First-principles data

triclinic C13H17N7O (P-1) by r2SCAN+rVV10 → hole effective mass at 5° from the b axis 12 m₀, hole effective mass along a direction 26° from [10−1] 32 m₀
chalcopyrite GeN2Zn by r2SCAN meta-GGA → splitting of the top two valence bands 0.09 eV